palladium bismuth arsenide (Pd$_{3}$Bi$_{2}$As$_{2}$) [P2$_{1}$/c] | HSE06 | theoretical band gap with spin-orbit coupling 0.00 eV
CrHfN2 [R-3m] | r2SCAN | theoretical band gap with spin-orbit coupling 0.00 eV
rhenium cobalt boride (ReCoB) [Pnma] | r2SCAN | theoretical band gap with spin-orbit coupling 0.00 eV
Pd$_{7}$As$_{2}$Te [I4/mmm] | r2SCAN | theoretical band gap with spin-orbit coupling 0.00 eV
Cd$_{0.636}$Zn$_{0.364}$Se [P6$_{3}$mc], random mixed crystal | HSE06 | theoretical band gap with spin-orbit coupling 1.71 eV | theoretical gap bowing 0.40 eV
Sn$_{3}$Sb$_{2}$Se$_{6}$ [P$\bar{3}$] | HSE06 | theoretical band gap with spin-orbit coupling 0.00 eV
Ca$_{2}$Sc$_{2}$CBi$_{2}$ [I4/mmm] | r2SCAN | theoretical band gap with spin-orbit coupling 0.00 eV
palladium tin telluride (PdSnTe) [Pca2$_{1}$] | r2SCAN | theoretical band gap with spin-orbit coupling 0.00 eV
In-Sn-Bi compound In$_{2}$Sn$_{3}$Bi$_{2}$ [Pnnm] | HSE06 | theoretical band gap with spin-orbit coupling 0.00 eV
ordered Cs$_{0.5}$Li$_{0.5}$Te [I$\bar{4}$2d] | HSE06 | theoretical band gap with spin-orbit coupling 0.00 eV
thallium sulfide (TlS) [R$\bar{3}$m] | r²SCAN+rVV10 | theoretical band gap with spin-orbit coupling 0.00 eV; vs lab value: optical gap = 1.0 eV (α-NaFeO2 type, normal conditions, approximate, optical absorption)
palladium tin bismuth phosphide (Pd$_{7}$SnBi$_{2}$P$_{2}$) [I4/mmm] | HSE06 | theoretical band gap with spin-orbit coupling 0.00 eV
YV$_{0.25}$As$_{0.75}$O$_{4}$ [I4$_{1}$/amd], random mixed crystal | HSE06 | theoretical band gap with spin-orbit coupling 5.24 eV
strontium gold aluminum germanide (Sr$_{2}$Au$_{4}$Al$_{3}$Ge) [P$\bar{4}$m2] | r2SCAN | theoretical band gap with spin-orbit coupling 0.00 eV
strontium iridium silicide (SrIr$_{3}$Si$_{7}$) [R$\bar{3}$c] | r2SCAN | theoretical band gap with spin-orbit coupling 0.00 eV
Sr-Cu-Au compound Sr$_{4}$CuAu$_{3}$ [Pmm2] | r2SCAN | theoretical band gap with spin-orbit coupling 0.00 eV
Y-Ir-Ga compound YIrGa$_{6}$ [P4/mmm] | r2SCAN | theoretical band gap with spin-orbit coupling 0.00 eV
AgMgSnSe4 [Imma] | HSE06 | theoretical band gap with spin-orbit coupling 0.00 eV
CaPt$_{7}$Sb$_{2}$P$_{2}$ [I4/mmm] | r2SCAN | theoretical band gap with spin-orbit coupling 0.00 eV
Ca-Mg-Au compound Ca$_{4}$MgAu [C2/c] | r2SCAN | theoretical band gap with spin-orbit coupling 0.00 eV
La-V-Ir compound LaV$_{2}$Ir$_{2}$ [I4/mmm] | r2SCAN | theoretical band gap with spin-orbit coupling 0.00 eV
CuBS$_{1.5}$Se$_{0.5}$ [I$\bar{4}$2d], random mixed crystal | HSE06 | theoretical band gap with spin-orbit coupling 2.53 eV | theoretical gap bowing 0.68 eV
NbW14Mo [Cmmm] | r2SCAN | theoretical band gap with spin-orbit coupling 0.00 eV
mercury indium telluride (HgIn$_{6}$Te$_{4}$) [P$\bar{1}$] | HSE06 | theoretical band gap with spin-orbit coupling 0.00 eV